Calculated properties

With r²SCAN+rVV10 with HSE06 band edges, we obtain for a Ga$_{Ca}$ center in calcium selenogallate (CaGa$_{2}$Se$_{4}$) [I422] a unpaired electrons (charge +1) of 0.00, a unpaired electrons (charge 0) of 1 and a unpaired electrons (charge -1) of 0.00.

Calculations on a vanadium-on-Sc antisite in scandium orthovanadate (ScVO$_{4}$) [Cmcm] with r²SCAN with HSE06 band edges (remark: further charges may be stable) yield a unpaired electrons (charge +2) of 0.00, a unpaired electrons (charge +1) of 1, a unpaired electrons (charge 0) of 2 and a unpaired electrons (charge -1) of 3.